Computed values

| Crystal | Space group | Method | Result |
|---|---|---|---|
| tetragonal Sc2ZrSnC | #123 | DFT (r2SCAN) | states at the Fermi level per eV per atom of its element (Sc 3d) 0.71; states at the Fermi level per eV per atom of its element (Zr 4d) 0.93; states at the Fermi level per eV per atom of its element (Sn 5s) 0.002; states at the Fermi level per eV per atom of its element (Sn 5p) 0.021; states at the Fermi level per eV per atom of its element (C 2p) 0.053 |
| tetragonal Mg2TiPd9 | #123 | DFT (r2SCAN) | states at the Fermi level per eV per atom of its element (Ti 3d) 0.85; states at the Fermi level per eV per atom of its element (Pd 4d) 0.82 |
| orthorhombic Ru3PtAl4 | #47 | DFT (r2SCAN) | states at the Fermi level per eV per atom of its element (Ru 4d) 0.99; states at the Fermi level per eV per atom of its element (Pt 5d) 0.20; states at the Fermi level per eV per atom of its element (Al 3p) 0.13 |